tetragonal La2ZrIr3Ge4 [P-4m2] was studied in DFT-r2SCAN, where its volume-normalised absorption cross-section of a small spherical particle in water over 400–700 nm equals 16 μm²/μm³ and its volume-normalised absorption cross-section of a small spherical particle in water over 700–1350 nm equals 7.1 μm²/μm³.

Sc8C3OSe3 [R-3m] was studied in DFT-r2SCAN, where its volume-normalised absorption cross-section of a small spherical particle in water over 400–700 nm equals 13 μm²/μm³ and its volume-normalised absorption cross-section of a small spherical particle in water over 700–1350 nm equals 10 μm²/μm³.

tetragonal CaPd4Ga8 [I4/mmm] was studied in DFT-r2SCAN, where its volume-normalised absorption cross-section of a small spherical particle in water over 400–700 nm equals 15 μm²/μm³ and its volume-normalised absorption cross-section of a small spherical particle in water over 700–1350 nm equals 4.2 μm²/μm³.

Within DFT-r2SCAN, tetragonal V4W4Mo [I4/mmm] is found to have a volume-normalised absorption cross-section of a small spherical particle in water over 400–700 nm of 11 μm²/μm³ and a volume-normalised absorption cross-section of a small spherical particle in water over 700–1350 nm of 4.1 μm²/μm³.

Ti4CuZnC2 [P-6m2] was studied in DFT-r2SCAN, where its volume-normalised absorption cross-section of a small spherical particle in water over 400–700 nm equals 14 μm²/μm³ and its volume-normalised absorption cross-section of a small spherical particle in water over 700–1350 nm equals 7.4 μm²/μm³.

tetragonal SrCu2P4 [I4/mmm] was studied in DFT-r2SCAN, where its volume-normalised absorption cross-section of a small spherical particle in water over 400–700 nm equals 11 μm²/μm³ and its volume-normalised absorption cross-section of a small spherical particle in water over 700–1350 nm equals 8.8 μm²/μm³.

Within r2SCAN+rVV10, tetragonal AuSn3Se4 [I4/mmm] is found to have a volume-normalised absorption cross-section of a small spherical particle in water over 400–700 nm of 11 μm²/μm³ and a volume-normalised absorption cross-section of a small spherical particle in water over 700–1350 nm of 3.5 μm²/μm³.

hexagonal YCu2In3 [P6/mmm] was studied in DFT-r2SCAN, where its volume-normalised absorption cross-section of a small spherical particle in water over 400–700 nm equals 13 μm²/μm³ and its volume-normalised absorption cross-section of a small spherical particle in water over 700–1350 nm equals 3.5 μm²/μm³.